Computed values

r2SCAN predicts that Ba2(C3O3N3)(OCN) in P-1 has a hull distance of 28 meV/atom, an E_coh of 5.98 eV atom⁻¹ and a crystallographic density Dx of 3.82 g/cm³.
r²SCAN+rVV10 gives BaZnCl4 in Pbcn an E_form of -2.2 eV atom⁻¹.
r2SCAN predicts that BaYF5 in P4/mmm, tetragonal has an electron effective mass mn* (density of states) of 0.72 m_e, a conduction band effective density of states Nc at room temperature of 1.5e+19 cm^-3, a splitting between the lowest and second-lowest conduction bands of 0.10 eV, a valence-band hole effective mass of 5.1 m_e, a valence-band density-of-states effective mass of 8.1 m_e and a VB effective density of states at room temperature of 5.8e+20 cm^-3.
r2SCAN gives MnPd7Te2 in I4/mmm, tetragonal a bulk modulus B0 of 131 GPa.
r2SCAN predicts that the (100) surface plane of Rh2O3(II)-type Ga2O3 (7.4 Å film) has a γ_surf of 1.3 J m⁻².
r²SCAN+U gives Ni8CrNb15O48 in P1, triclinic a bulk modulus B0 of 169 GPa.
r²SCAN+rVV10 gives a-(Sn0.71Zr0.29)O2 (remark: a learned potential made the glass) a site-averaged O Born charge of -2.21 e, a site-averaged Sn Born charge of 4.18 e and a site-averaged Zr Born charge of 5.03 e.
LDA gives CuGa2PS2 in I-4m2, tetragonal (+4.5% uniaxial strain along [001]) an average electron effective mass of 0.10 m_e.
HSE06 predicts that a Si–vacancy defect pair (Si_As–v_As) in cubic BAs in F-43m, cubic (remark: Si_As–v_As(0) can rearrange into a lower defect; v_As(+1) can rearrange into a lower defect) has an Eb for (Si_As–v_As)[0] formed from Si_As[-] + v_As[+] (> 0 is attractive) of 0.47 eV.
r²SCAN+U gives V6O7F5 in P1, triclinic a Curie temperature of 181 K, a T_MFA of 282 K, a paramagnetic Curie–Weiss temperature of 249 K, a bandwidth of the spin-wave dispersion of 201 meV, a spin-wave stiffness of 111 meV Å² and an exchange stiffness constant of 2.5 pJ/m.
BEEF-vdW gives Ti3MoC4 in R-3m an electronic DOS in a window of about ±0.2 eV centered on the Fermi energy of 0.300 states/eV per atom.
perturbation theory (r²SCAN) gives Cs2MgSnCl6 in Fm-3m, cubic (temperature: 600, bands: hse06, carriers: holes, doping: 19) an ε_inf specified in the AMSET settings of 3.2.
r2SCAN predicts that Zn4S3Se in Pmn21 (remark: without LO-TO splitting) has a highest-frequency Γ mode without LO–TO splitting of 330 cm⁻¹.
r2SCAN gives Zr3Pt in Pm-3n, cubic an imaginary part of the interband dielectric function at 3 eV of 11 and an imaginary part of the interband dielectric function at 5 eV of 9.8.
r2SCAN gives La2Cr2C3 in C2/m a rigidity modulus of 52.3 GPa, a Young's modulus (Y) of 137 GPa, a Poisson's coefficient ν of 0.31, a crystallographic density Dx of 6.51 g/cm³, a bulk modulus −V(∂P/∂V) of 122 GPa and a universal elastic anisotropy index of 0.73.
PET-MAD-S 1.6 (machine-learned potential) gives CaAl3Au4 in P4/mmm, tetragonal a single-crystal elastic constant C44 of 14.55 GPa, a Hill-averaged Poisson ratio of 0.402, a longitudinal acoustic velocity (polycrystalline average) of 3.419 km/s, an aggregate shear-wave velocity VS of 1.386 km/s and a θD from elastic constants of 178.8 K.